DFT results

According to r2SCAN+U, FePdSbO₆ (P3̄1c) (at T = 300 K) has a cubic forces at classical thermal displacements percent of harmonic of 13, a four phonon percent of heat carrying phonons scattering of 4 and a tunnelling percent of conductivity of 3.
According to r²SCAN, In2AlN3 (Cmc21) (at 600 K) has a cubic forces at classical thermal displacements percent of harmonic of 22, a four phonon percent of heat carrying phonons scattering of 8 and a tunnelling percent of conductivity of 1.
At the r2SCAN+rVV10 level, Rb₄LaCe₃S₈ (R3̄m) (at T = 300 K) shows a cubic forces at classical thermal displacements percent of harmonic of 19 and a four phonon percent of heat carrying phonons scattering of 8.
At the r²SCAN level, ScTaP (Pnma) (at T = 300 K) shows a cubic forces at classical thermal displacements percent of harmonic of 12, a four phonon percent of heat carrying phonons scattering of 2 and a tunnelling percent of conductivity of 1.
According to r2SCAN+rVV10, In3AsSe3 (Pmn21) (at 300 K) has a cubic forces at classical thermal displacements percent of harmonic of 20, a four phonon percent of heat carrying phonons scattering of 28 and a tunnelling percent of conductivity of 4.
According to r²SCAN, sodium gallate (NaGaO₂) (R3̄m) (at T = 600 K) has a cubic forces at classical thermal displacements percent of harmonic of 23, a four phonon percent of heat carrying phonons scattering of 11 and a tunnelling percent of conductivity of 7.
At the r²SCAN level, BiPdSbO6 (P-31c) (at 600 K) shows a cubic forces at classical thermal displacements percent of harmonic of 19, a four phonon percent of heat carrying phonons scattering of 12 and a tunnelling percent of conductivity of 14.
According to r2SCAN+rVV10, Ba4SrTe5 (R-3m) (at 300 K) has a cubic forces at classical thermal displacements percent of harmonic of 21, a four phonon percent of heat carrying phonons scattering of 17 and a tunnelling percent of conductivity of 4.
According to r²SCAN, MgGe(PO₄)₂ (C2/m) (at T = 600 K) has a cubic forces at classical thermal displacements percent of harmonic of 17, a four phonon percent of heat carrying phonons scattering of 13 and a tunnelling percent of conductivity of 13.
At the r²SCAN level, SrCu₂O₃ (Cmmm) (at T = 300 K) shows a cubic forces at classical thermal displacements percent of harmonic of 20, a four phonon percent of heat carrying phonons scattering of 6 and a tunnelling percent of conductivity of 4.
At the r2SCAN+U level, SrCoP₂O₇ (P2₁/c) (at T = 600 K) shows a cubic forces at classical thermal displacements percent of harmonic of 20, a four phonon percent of heat carrying phonons scattering of 16 and a tunnelling percent of conductivity of 37.
According to r2SCAN+U, MnV₄O₁₂ (C2) (at T = 300 K) has a cubic forces at classical thermal displacements percent of harmonic of 15.
According to r2SCAN+U, CrZrTaO₆ (P4₂nm) (at T = 600 K) has a cubic forces at classical thermal displacements percent of harmonic of 20, a four phonon percent of heat carrying phonons scattering of 12 and a tunnelling percent of conductivity of 17.
According to r²SCAN, KLYF (KLiYF₅) (P2₁/c) (at T = 300 K) has a cubic forces at classical thermal displacements percent of harmonic of 21, a four phonon percent of heat carrying phonons scattering of 12 and a tunnelling percent of conductivity of 29.
According to r²SCAN, Sr₂ZnN₂ (I4/mmm) (at T = 600 K) has a cubic forces at classical thermal displacements percent of harmonic of 26, a four phonon percent of heat carrying phonons scattering of 13 and a tunnelling percent of conductivity of 7.
At the r²SCAN level, SbO₂F (Cc) (at T = 600 K) shows a cubic forces at classical thermal displacements percent of harmonic of 20, a four phonon percent of heat carrying phonons scattering of 9 and a tunnelling percent of conductivity of 8.
According to r²SCAN, SrRuTeO₆ (P312) (at T = 300 K) has a cubic forces at classical thermal displacements percent of harmonic of 15, a four phonon percent of heat carrying phonons scattering of 4 and a tunnelling percent of conductivity of 5.
According to r²SCAN, TmBi₂O₄Br (P4/mmm) (at T = 300 K) has a cubic forces at classical thermal displacements percent of harmonic of 15, a four phonon percent of heat carrying phonons scattering of 10 and a tunnelling percent of conductivity of 4.
According to r²SCAN, MgCd2S3 (Imm2) (at 300 K) has a cubic forces at classical thermal displacements percent of harmonic of 23, a four phonon percent of heat carrying phonons scattering of 18 and a tunnelling percent of conductivity of 1.
According to r²SCAN, C40 tantalum disilicide (at T = 600 K) has a cubic forces at classical thermal displacements percent of harmonic of 18, a four phonon percent of heat carrying phonons scattering of 4 and a tunnelling percent of conductivity of 2.
At the r²SCAN level, LaCuO₂ (P6₃/mmc) (at T = 600 K) shows a cubic forces at classical thermal displacements percent of harmonic of 28, a four phonon percent of heat carrying phonons scattering of 25 and a tunnelling percent of conductivity of 4.
According to r2SCAN+rVV10, CdAlSbTe (R3m) (at T = 600 K) has a cubic forces at classical thermal displacements percent of harmonic of 28, a four phonon percent of heat carrying phonons scattering of 34 and a tunnelling percent of conductivity of 2.
At the r²SCAN level, Ti3Rh5 (Pbam) (at 600 K) shows a cubic forces at classical thermal displacements percent of harmonic of 20, a four phonon percent of heat carrying phonons scattering of 10 and a tunnelling percent of conductivity of 15.
According to r2SCAN+U, BaNiCr2O8 (R-3) (at 300 K) has a cubic forces at classical thermal displacements percent of harmonic of 14, a four phonon percent of heat carrying phonons scattering of 9 and a tunnelling percent of conductivity of 9.
At the r²SCAN level, K2SrP4O12 (I-4) (at 600 K) shows a cubic forces at classical thermal displacements percent of harmonic of 19, a four phonon percent of heat carrying phonons scattering of 23 and a tunnelling percent of conductivity of 50.
At the r2SCAN+U level, molybdenum ferrite (Fe₂MoO₄) (C2/m) (at T = 600 K) shows a cubic forces at classical thermal displacements percent of harmonic of 26, a four phonon percent of heat carrying phonons scattering of 7 and a tunnelling percent of conductivity of 7.
According to r²SCAN, GaAlS₃ (Cc) (at T = 300 K) has a cubic forces at classical thermal displacements percent of harmonic of 17, a four phonon percent of heat carrying phonons scattering of 11 and a tunnelling percent of conductivity of 1.
At the r²SCAN level, LiCaVO₄ (Cmcm) (at T = 300 K) shows a cubic forces at classical thermal displacements percent of harmonic of 16, a four phonon percent of heat carrying phonons scattering of 8 and a tunnelling percent of conductivity of 8.
At the r²SCAN level, ordered Mg₀.₂₅Zn₀.₇₅Se (I4̄2m) (at T = 300 K) shows a cubic forces at classical thermal displacements percent of harmonic of 22, a four phonon percent of heat carrying phonons scattering of 15 and a tunnelling percent of conductivity of 1.
At the r2SCAN+rVV10 level, magnesium telluride (MgTe) (R3̄m) (at T = 300 K) shows a cubic forces at classical thermal displacements percent of harmonic of 21, a four phonon percent of heat carrying phonons scattering of 14 and a tunnelling percent of conductivity of 1.
At the r2SCAN+U level, AgZnFeF₆ (P3̄1c) (at T = 300 K) shows a cubic forces at classical thermal displacements percent of harmonic of 23, a four phonon percent of heat carrying phonons scattering of 17 and a tunnelling percent of conductivity of 24.
At the r2SCAN+U level, Mn3CrO8 (P63mc) (at 600 K) shows a cubic forces at classical thermal displacements percent of harmonic of 18, a four phonon percent of heat carrying phonons scattering of 4 and a tunnelling percent of conductivity of 7.